| Formula | Space group | System | Method | Remark | Result |
|---|---|---|---|---|---|
| Ba10NiTi8NbO30 | I4/mmm, tetragonal | - | r2SCAN+U | - | magnetic moment 0.02 μB per atom |
| P63/mmc Ho(0001) on Fm-3m SrSe(100) | - | - | r2SCAN+rVV10 | - | shortest distance across 3.08 Å; interface dipole 1.19 eV |
| NaCdInCl6 | P312, trigonal | - | PET-MAD-S 1.6+D3(BJ) (machine-learned potential) | without LO-TO splitting | highest zone-center phonon 278 cm⁻¹ |
| tellurium(IV) fluoride | P4_1, tetragonal | - | diffusion Monte Carlo on cohesion (with LDA's fixed nodes, against r2SCAN+rVV10) | - | correction by diffusion Monte Carlo to the cohesive energy -0.22 eV per atom |
| aluminium thiophosphate | P-42c, tetragonal | - | r2SCAN+rVV10 | - | field gradient Vzz (Al) -1.28 ×10²¹ V/m²; field gradient's asymmetry (Al) 0.09; quadrupole coupling size (Al) 4.54 MHz; highest NQR line (Al) 1.36 MHz; field gradient Vzz (P) -0.28 ×10²¹ V/m²; field gradient's asymmetry (P) 0.93 |
| BaV6O11 | P6_3/mmc, hexagonal | - | RPBE | - | volume 11.2 Å³ per atom |
| MgAu2O4 | C2/c, monoclinic | temperature: 300 | r2SCAN | - | lattice thermal conductivity in its best direction at 300 K by the Boltzmann equation in r2SCAN 7.30 W/(m K); mean lattice thermal conductivity with one isotope of each element at 300 K by the Boltzmann equation in r2SCAN 5.73 W/(m K); share of the heat-carrying phonons' scattering that is by four-phonon collisions at 300 K by the Boltzmann equation in r2SCAN 9.6 %; free path beyond which half of the heat is carried at 300 K by the Boltzmann equation in r2SCAN 34.9 nm; lattice thermal conductivity along a at 300 K by the Boltzmann equation in r2SCAN 5.01 W/(m K); lattice thermal conductivity along b at 300 K by the Boltzmann equation in r2SCAN 4.85 W/(m K) |
| NaBa2CsCl6 | R3, rhombohedral | - | HSE06+BSE | - | refractive index at 589 nm with excitons 1.757 |
| Ba2YFe3O8 | P4/mmm, tetragonal | (100) biaxial strain, ε = -2.25% | PBEsol | doubtful | energy relative to the unstrained cell 10.50 meV/atom; mean in-plane stress, positive in tension -6.075 GPa |
| Mn2Fe3 | Fmmm | - | r2SCAN | - | magnetic moment 1.89 μB per atom |
| CuNbO3 | P2_1/c, monoclinic | 300 K | r2SCAN | - | cubic forces at classical thermal displacements percent of harmonic 18; four phonon percent of heat carrying phonons scattering 12; tunnelling percent of conductivity 20 |
| BiCrNbO6 | Cmm2 | at 600 K | r2SCAN+U | - | cubic forces at classical thermal displacements percent of harmonic 20; four phonon percent of heat carrying phonons scattering 19; tunnelling percent of conductivity 33 |
| Tl3PmSb2S6 | C2/m, monoclinic | - | r2SCAN+rVV10 | - | electron mass (along [10−1]) 0.13 m_e; electron mass (at 7° from [101]) 0.34 m_e; electron mass (along b) 0.37 m_e |
| Ga7AlP8 | F-43m, cubic | - | r2SCAN | - | electronic permittivity 9.11; ionic permittivity 2.05; refractive index 3.02; birefringence 0.000; reflectance below the gap 0.252; electronic polarisability 56.6 Å³ per formula unit |
| Cd2ZnTe3 | Cmc21 | - | PBEsol | without LO-TO splitting | highest zone-center phonon 183 cm⁻¹ |
| Cs2NaAmCl6 elpasolite | - | - | r2SCAN+rVV10 | - | electron effective mass 7.80 electron masses |
| V2AuGa | P4/nmm, tetragonal | - | r2SCAN | - | states at the Fermi level per eV per atom of its element (V 3d) 1.32; states at the Fermi level per eV per atom of its element (Au 5d) 0.081; states at the Fermi level per eV per atom of its element (Ga 4s) 0.031; states at the Fermi level per eV per atom of its element (Ga 4p) 0.11 |
| Ca3Mn2O7 | Cmc2_1, orthorhombic | - | r2SCAN+U and PBEsol+U | - | largest shear thickness coupling k2 0.3 %; largest clamped film e31f 0.32 C/m²; largest harvesting figure 0.4 GPa |
| scandium monotelluride | P6_3/mmc, hexagonal | - | r2SCAN | - | mean on site force constant (Sc) 79 N/m; mean on site force constant (Te) 118 N/m |
| Sr4O(SeO3)Se2 | Pm, monoclinic | - | r2SCAN | signs depend on the cell's orientation | electrons' part of the Pockels coefficient (r42) -1.45 pm/V; electrons' part of the Pockels coefficient (r11) -0.14 pm/V; electrons' part of the Pockels coefficient (r23) -1.36 pm/V; electrons' part of the Pockels coefficient (r13) 0.10 pm/V; electrons' part of the Pockels coefficient (r33) -0.72 pm/V; electrons' part of the Pockels coefficient (r51) 0.11 pm/V |
| SmCu3Fe4O12 | Im-3 | - | r2SCAN+U | 4f moments left out | largest atomic moment 3.91 μB; magnetisation 0.00 T; lead of parallel spins over the best other order -196 meV per magnetic atom |
| Hf2Al4C5 | R-3m, rhombohedral | - | r2SCAN | - | formation energy -0.53 eV per atom |
| amorphous La0.45Al0.39Hf0.16O1.58 | - | - | r2SCAN+rVV10 | a learned potential made the glass | Cahill-Pohl minimum thermal conductivity at 300 K 0.88 W/(m K); Cahill-Pohl minimum thermal conductivity at high temperature 0.97 W/(m K); longitudinal speed of sound 4.98 km/s; transverse speed of sound 2.60 km/s |
| Mn2O(PO4) | Pnma, orthorhombic | - | r2SCAN+U | - | electron effective mass 3.00 electron masses |